Task: estimate the DFT-HSE06 result for H on O's site in amorphous Y2O3 (mean over sites) (remark: this method missed its lab check; a learned potential made the glass; only 2 of 6 sites gave a value).
Answer: vertical level above valence band (charge +1 to 0) 5.51 eV, vertical level below conduction band (charge +1 to 0) -0.26 eV, vertical level above valence band (charge 0 to -1) 5.21 eV and vertical level below conduction band (charge 0 to -1) -0.08 eV

Task: estimate the DFT-HSE06 result for P on O's site in amorphous SiO2 (mean over sites) (remark: this method missed its lab check; a learned potential made the glass; HSE06 spreads holes too much in silica).
Answer: vertical level above valence band (charge +1 to 0) 5.47 eV, vertical level below conduction band (charge +1 to 0) 2.03 eV, vertical level above valence band (charge 0 to +1) 0.93 eV, vertical level below conduction band (charge 0 to +1) 6.56 eV, vertical level above valence band (charge 0 to -1) 5.95 eV and vertical level below conduction band (charge 0 to -1) 1.54 eV

Q: What does DFT-HSE06 give for an O interstitial in a-O-La (40 at.% La, balance O) (mean of the individual site values) (remark: this method missed its lab check; a learned potential made the glass; only 2 of 4 sites gave a value)?
A: The vertical level above valence band (charge -2 to -1) is 0.07 eV and the vertical level below conduction band (charge -2 to -1) is 4.72 eV.

Task: estimate the DFT-HSE06 result for C on the O site in a-O-Hf (33.3 at.% Hf, balance O) (mean of the individual site values) (remark: this method missed its lab check; a learned potential made the glass).
Answer: vertical level above valence band (charge +1 to +2) 1.34 eV, vertical level below conduction band (charge +1 to +2) 4.28 eV, vertical level above valence band (charge +1 to 0) 4.30 eV, vertical level below conduction band (charge +1 to 0) 1.31 eV, vertical level above valence band (charge 0 to +1) 1.47 eV and vertical level below conduction band (charge 0 to +1) 4.15 eV

Task: estimate the DFT-HSE06 result for Au at an interstitial site in a-Si3N4 (mean of the individual site values) (remark: this method missed its lab check in oxides; a learned potential made the glass).
Answer: vertical level above valence band (charge 0 to -1) 2.88 eV, vertical level below conduction band (charge 0 to -1) 1.28 eV, vertical level above valence band (charge -1 to 0) 1.12 eV and vertical level below conduction band (charge -1 to 0) 3.09 eV

Task: estimate the DFT-HSE06 result for electrons trapped by the film itself in a-O-La-Hf (18.2 at.% La and 18.2 at.% Hf, balance O) (mean of the individual site values) (remark: this method missed its lab check; a learned potential made the glass).
Answer: vertical level above valence band (charge -1 to 0) 3.46 eV, vertical level below conduction band (charge -1 to 0) 1.87 eV, vertical level above valence band (charge -2 to -1) 3.69 eV and vertical level below conduction band (charge -2 to -1) 1.64 eV

Task: estimate the DFT-HSE06 result for N on the O site in a-O-Te (33.3 at.% Te, balance O) (mean of the individual site values) (remark: this method missed its lab check; a learned potential made the glass; only 3 of 6 sites gave a value).
Answer: vertical level above valence band (charge +1 to 0) 3.59 eV, vertical level below conduction band (charge +1 to 0) 0.31 eV, vertical level above valence band (charge 0 to +1) 0.05 eV and vertical level below conduction band (charge 0 to +1) 3.86 eV

Task: estimate the DFT-HSE06 result for Ca on the La site in a-O-La-Si (18.2 at.% La and 18.2 at.% Si, balance O) (mean of the individual site values) (remark: this method missed its lab check; a learned potential made the glass; only 1 of 6 sites gave a value).
Answer: vertical level above valence band (charge -1 to 0) -0.13 eV and vertical level below conduction band (charge -1 to 0) 6.07 eV